Simulation summary

HSE06+D3(BJ) gives an atomically thin sheet of Ti2PSe2 (two layers, parallel, Se over Ti) a density of states N(E) averaged over approximately EF ± 0.2 eV of 0.321 states/eV per atom.
OFR2 gives Al3Ni4 [I4/mmm, No. 139] a density of states N(E) averaged over approximately EF ± 0.2 eV of 0.617 states/eV per atom.
SCAN predicts that TiZr2Si2 [P4/mbm, No. 127] (on the lattice of TiTa2Si2) has a density of states N(E) averaged over approximately EF ± 0.2 eV of 0.845 states/eV per atom.
HSE06 predicts that V3Mo [Immm, No. 71] has a density of states N(E) averaged over approximately EF ± 0.2 eV of 0.988 states/eV per atom and a ⟨vF⟩ of 4.243 10⁵ m/s.
HSE06 predicts that Hf5Zn4Al [P4/mmm, No. 123] (remark: doubtful) has a density of states N(E) averaged over approximately EF ± 0.2 eV of 0.310 states/eV per atom.
HSE06 gives the (110) PtIn5 surface [I4/mcm, No. 140] (10.5 Å film) a density of states N(E) averaged over approximately EF ± 0.2 eV of 0.393 states/eV per atom.
HISS gives LaInTe [P4/nmm, No. 129] a density of states N(E) averaged over approximately EF ± 0.2 eV of 0.676 states/eV per atom.
LDA predicts that Sn3InO [Pm-3m, No. 221] has a density of states N(E) averaged over approximately EF ± 0.2 eV of 0.395 states/eV per atom.
AM05 gives ReRh2 [Cmcm, No. 63] a density of states N(E) averaged over approximately EF ± 0.2 eV of 0.625 states/eV per atom.
LDA gives Hf2GeAs3 [P-4m2, No. 115] a density of states N(E) averaged over approximately EF ± 0.2 eV of 0.325 states/eV per atom.
AM05 gives RhGe [F-43m, No. 216] a density of states N(E) averaged over approximately EF ± 0.2 eV of 0.389 states/eV per atom, a ⟨vF⟩ of 8.430 10⁵ m/s and an energy relative to the Pnma phase of 668.2 meV/atom.
HSE06 gives Sn4CSi3 [Amm2, No. 38] (-0.5% biaxial strain in the (001) plane) a density of states N(E) averaged over approximately EF ± 0.2 eV of 0.036 states/eV per atom.